Calculated properties

Formula  Space group  Case  Method  avg. distance from In to its 10 NNs [Å]  avg. distance from Al to its 10 NNs [Å]
monoclinic Ti₂AlInN  P2/c  2 + 2 superlattice  DFT (r2SCAN)  2.981  2.954